Calculated properties

Within r²SCAN+rVV10, Ba(SH)2 (space group P-3m1) is found to have a hole mass (in the ab plane) of 1.1 m_e and a hole mass (along c) of 1.4 m_e.

Hf4PSe5 (space group C2/m, no. 12) was studied in r²SCAN, where its absorption of a small sphere in water (400 to 700 nm) equals 18 μm²/μm³ and its absorption of a small sphere in water (700 to 1350 nm) equals 5.0 μm²/μm³.

Within r²SCAN, MnScInS3 (space group Cmcm, no. 63) is found to have an elastic constant (C11) of 74.9 GPa, an elastic constant (C12) of 7.6 GPa, an elastic constant (C13) of 18.4 GPa, an elastic constant (C22) of 26.0 GPa, an elastic constant (C23) of 13.4 GPa and an elastic constant (C33) of 113 GPa.

Within HSE06+SOC, p-type conduction in BiPdSbO6 (space group P-31c, no. 163) is found to have a highest power factor over relaxation time (300 K) of 17 ×10¹⁰ W/(m K² s), a highest power factor over relaxation time (600 K) of 33 ×10¹⁰ W/(m K² s) and a highest power factor over relaxation time (900 K) of 42 ×10¹⁰ W/(m K² s).

A chromium dopant on a lithium site (Cr_Li) in B1 LiH was studied in r²SCAN with HSE06 band edges, where its unpaired electrons (charge +5) equals 0.00, its unpaired electrons (charge +4) equals 1 and its unpaired electrons (charge +2) equals 3.

Within r²SCAN, CaW4Ru45Os6 (space group P-6m2, no. 187) is found to have a shear modulus of 186 GPa and a Young's modulus of 470 GPa.

Mg on Al's site in amorphous AlN (mean over sites) was studied in r²SCAN (remark: the same calculation in HSE06 failed its lab check in oxides; a learned potential made the glass), where its transition level above valence band (0/-1) equals 0.38 eV.

Within r²SCAN+rVV10, Fm-3m ZrO2(110)/P63/mmc Mg3BN3(10-10) is found to have a work of separation of 1.88 J/m², a shortest distance across of 1.98 Å and an interface dipole of 0.74 eV.

AgSn2Sb3 (space group Cc, no. 9) was studied in r²SCAN+rVV10, where its resistivity times mean free path along worst axis equals 456 ×10⁻¹⁶ Ω m².

Cl 2p in TlCaCo2Cl8 (space group P-1, no. 2) (reference: BiOCl, in space group 129) was studied in r²SCAN, where its binding energy from the valence band top equals 195.99 eV, its binding energy shift equals 0.49 eV, its initial state part of the shift equals 0.95 eV and its screening part of the shift equals -0.46 eV.

Within r²SCAN, SrMgZnIn2 (space group I-4m2, no. 119) is found to have a reflectance (450 nm) of 52 %, a reflectance (550 nm) of 61 %, a reflectance (633 nm) of 57 % and a reflectance (650 nm) of 57 %.

Within r²SCAN with HSE06 band edges, a magnesium dopant on a copper site (Mg_Cu) in SrCuScSe2S (space group Cmcm, no. 63) (remark: further charges may be stable) is found to have a transition level above valence band (+1/0) of 1.59 eV and a transition level below conduction band (+1/0) of 0.03 eV.

Zn2Co3O8 (space group P63mc, no. 186) was studied in Meep, on r²SCAN with the gap of HSE06, where its wire-grid extinction ratio at 365 nm equals 12.8 dB and its wire-grid transmittance at 365 nm equals 75 %.

Within r²SCAN, Rb2MgPd2O6 (space group C2/m, no. 12) is found to have an electron density of states mass of 3.5 m_e, an effective density of conduction states at 300 K of 1.6e+20 per cm³, a distance to the next conduction band of 0.32 eV, a hole mass of 2.3 m_e, a hole density of states mass of 4.5 m_e and an effective density of valence states at 300 K of 2.4e+20 per cm³.

Within r²SCAN, La3RuGe2 (space group Pnma, no. 62) is found to have a density of 6.90 g/cm³, an energy above competing phases of 22 meV/atom, a cohesive energy of 5.09 eV/atom and a states at Fermi level of 0.57 per eV per atom.

hydrophilite (CaCl2) (at 300 K) was studied in r²SCAN+rVV10, where its cubic forces at classical thermal displacements percent of harmonic equals 25, its four phonon percent of heat carrying phonons scattering equals 22 and its tunnelling percent of conductivity equals 9.